crystal & symmetry & method & remark & result \\
\hline
NaGd$_{5}$S$_{8}$ & I$\bar{4}$ & PBE & - & magnetic moment per formula unit 7.0 μB \\
UAl & Pmma & r2SCAN & - & magnetic moment 0.00 μB/formula unit \\
YB$_{3}$C & Cmmm & r2SCAN & - & magnetic moment 0.00 μB/formula unit \\
PtCoNi4 & Pmmm & r2SCAN & another spin order may be lower & total magnetic moment 5.24 μB per formula unit \\
RuCo$_{2}$Ni$_{2}$Al$_{5}$ & R3m & PBEsol & another spin order may be lower & total magnetic moment 1.29 μB per formula unit \\
Rb$_{24}$La$_{7}$GaSb$_{16}$O$_{48}$ & P$\bar{3}$m1 & r2SCAN & - & net magnetic moment 0.00 μB/formula unit \\
La3SiCl3 & I4132 & r2SCAN & - & net moment per formula unit 0.00 μB \\
FeCo2Si & P4/mmm & r2SCAN & - & magnetic moment 5.83 μB/formula unit \\
MgNb4O10 & P1 & r2SCAN & - & magnetic moment 0.00 μB per formula unit \\
Sr$_{2}$Th$_{2}$Cu$_{4}$Si & P$\bar{3}$m1 & r2SCAN & - & magnetic moment 0.00 μB/formula unit \\
NiAs-type CrTe & P6$_{3}$/mmc & WC & - & magnetic moment 3.93 μB per formula unit \\
LaBi$_{3}$O$_{6}$ & P31c & PBE & - & net magnetic moment 0.00 μB per formula unit \\
NaLiSe & P6$_{3}$/mmc & PBE & - & magnetic moment per formula unit 0.00 μB \\
Zr$_{2}$CoPtCu$_{2}$In$_{2}$ & P$\bar{4}$m2 & r2SCAN & another spin order may be lower & magnetic moment 1.55 μB/formula unit \\
MnFe2Si & Fm-3m & r2SCAN+SOC & other calculations of this phase find no net moment & M$_{tot}$ per f.u. 3.00 Bohr magnetons \\
Ti₃TcZn₂ & P4/mmm & r2SCAN & the magnetic order is undecided & total spin moment 0.00 μB per formula unit \\
LaFeNb$_{2}$O$_{7}$Cl & P4/mmm & PBEsol & another spin order may be lower & magnetic moment per formula unit 4.21 μB \\
Ba6Sn2Bi & P-62m & r2SCAN & - & total magnetic moment 0.93 μB per formula unit \\
Pr$_{5}$UN$_{6}$ & C2/m & r2SCAN+rVV10 & 4f moments left out & magnetic moment 0.90 μB per formula unit \\
Y2TiPd6 & P6/mmm & HSE06 & doubtful; another spin order may be lower & total spin moment 1.24 μB/formula unit \\
Zn$_{2}$Ga$_{3}$RhO$_{8}$ & R$\bar{3}$m & r2SCAN & - & magnetic moment 0.00 μB per formula unit \\
GdZrP & I4/mmm & r2SCAN & - & net moment 0.00 μB/formula unit \\
Li$_{2}$GeWO$_{6}$ & C2 & r2SCAN & - & net moment 0.00 μB/formula unit \\
TiF2 & Fm-3m & PBE & other calculations of this phase find no net moment & net magnetic moment 2.00 μB/formula unit \\